## AgP10 (P-1, triclinic)
r2SCAN+rVV10 results
distance to the convex hull: 4 meV/atom
cohesive energy of the solid: 3.53 eV atom⁻¹
mass density: 2.90 g/cm3

## Ag2IrBa8 (C2/m, monoclinic)
r2SCAN+rVV10 results
average Bader volume of Ba: 51.7 Å^3
average Bader volume of Ir: 43.4 Å^3
average Bader volume of Ag: 45.6 Å^3

## K2Fe(CO3)2 (C2/m)
r2SCAN+U results
nearest-neighbour bond length d(C–O): 1.29 Å
nearest-neighbour bond length d(Fe–O): 2.09 Å
nearest-neighbour bond length d(K–O): 2.75 Å

## W8Sn5O22 (P63/m, hexagonal)
r²SCAN results
theoretical lowest direct bandgap: 1.81 eV
theoretical energy gap including spin-orbit interaction: 1.65 eV

## NbZrSi2 (P-6m2, hexagonal), under 5 GPa
HSE12 results
theoretical band-gap energy: 0.00 eV

## RuLi2NaH5 (Immm, orthorhombic)
r²SCAN results
enthalpy of formation: -0.39 eV atom⁻¹

## Ba2V2TeO10 (Pbca)
r²SCAN results
Ba-site Vzz: -4.30 ×10²¹ V/m²
quadrupole asymmetry parameter for barium: 0.92
magnitude of CQ(Ba): 24.5 MHz
highest Ba NQR frequency: 13.9 MHz
V-site Vzz: -4.07 ×10²¹ V/m²
quadrupole asymmetry parameter for vanadium: 0.83

## Ni3La2Ge (P-6m2, hexagonal), (0001)-plane biaxial strain: +1%, cell clamped out of plane
HSE results
wavenumber of the lowest-lying optical phonon at the Brillouin zone centre (negative if imaginary): 69.48 cm⁻¹

## C10H7ClO (Pna21, orthorhombic)
r2SCAN+rVV10 results
effective mass of electrons: 2.40 m0

## Sr5Ge3F (I4/mcm, tetragonal)
r²SCAN results
enthalpy of formation: -1.27 eV atom⁻¹

## Pt2Pd2NiFe4 (C2/m, monoclinic)
r2SCAN+SOC results
MAE per unit volume: 0.70 MJ/m³
anisotropy field: 1.2 T
magnetic hardness parameter: 0.66
theoretical limit of the magnetic energy product (BH)_max: 399 kJ/m³
spin magnetization: 1.42 T

## InSb2Se (R3m, rhombohedral)
r2SCAN+rVV10 results
DOS(EF): 0.40 per eV per atom

## ScNbO4 (11-1)/AgCu2PS4 (010) heterointerface
r2SCAN+rVV10 with HSE06 band edges results
barrier height for holes going from ScNbO4 to AgCu2PS4: -2.68 eV
barrier height for electrons going from AgCu2PS4 to ScNbO4: -0.0386 eV

## CsFe12Si16O48 (P1)
r2SCAN+U+rVV10 results
magnetic moment: 0.01 μB/atom

## bismuth scandate (P21/c, monoclinic)
r²SCAN results
square root of the a-axis mean-square displacement of O at 298 K: 0.100 Å
rms displacement u_rms of O along [010] at T = 298 K: 0.087 Å
square root of the c-axis mean-square displacement (MSD) of O at 298 K: 0.096 Å

## monolayer phosphorene on Ir(100)
r2SCAN+rVV10 with HSE06 band edges results
remark: the sheet didn't stay whole; this method failed a lab check: a barrier's change between two contacts, against spectra
barrier height ΦBn: 0.0377 eV
barrier height ΦBp: 1.48 eV